With r²SCAN shifted to the HSE06 gap, we obtain for NS3Tb3 in Pnma, No. 62 a refractive index at 589 nm (along a) of 2.68, a refractive index at 589 nm (along b) of 2.69 and a refractive index at 589 nm (along c) of 2.67.
With r²SCAN shifted to the HSE06 gap, we obtain for dibarium germanate in P21/c, No. 14 a refractive index at 589 nm (at 20° from a) of 1.74, a refractive index at 589 nm (along b) of 1.77 and a refractive index at 589 nm (at 25° from c) of 1.77. Measurements on Ba2GeO4 (orthorhombic, Pnma) find a refractive index of 1.83 (at 589 nm, least principal value).
Calculations on Br6MnNa2Rb in P1, No. 1 with r²SCAN+U+rVV10 shifted to the HSE06 gap yield a refractive index at 589 nm (at 33° from b) of 1.04, a refractive index at 589 nm (at 43° from c) of 1.31 and a refractive index at 589 nm (at 50° from a) of 1.56.
Calculations on Co2HAsO6 in P1 with r²SCAN+U shifted to the HSE06 gap yield a refractive index at 589 nm (at 54° from b) of 2.32, a refractive index at 589 nm (at 45° from a) of 2.37 and a refractive index at 589 nm (at 36° from c) of 2.66.
Calculations on C19H13N5O2 in Cc, No. 9 with r²SCAN+rVV10 shifted to the HSE06 gap yield a refractive index at 589 nm (along c) of 1.70, a refractive index at 589 nm (along b) of 1.83 and a refractive index at 589 nm (perpendicular to the bc plane) of 1.94.
Calculations on AgBi2Se3F in P21/m with r²SCAN shifted to the HSE06 gap with spin–orbit coupling yield a refractive index at 589 nm (at 17° from c) of 4.40, a refractive index at 589 nm (along b) of 3.95 and a refractive index at 589 nm (at 32° from a) of 4.52.
Calculations on FrTbO2 in P63/mmc with r²SCAN shifted to the HSE06 gap yield a refractive index at 589 nm (across c) of 2.04 and a refractive index at 589 nm (along c) of 1.97.
Calculations on MgO7P2V in P21/c, No. 14 with r²SCAN+U shifted to the HSE06 gap yield a refractive index at 589 nm (at 51° from c) of 1.67, a refractive index at 589 nm (at 28° from a) of 1.68 and a refractive index at 589 nm (along b) of 1.68.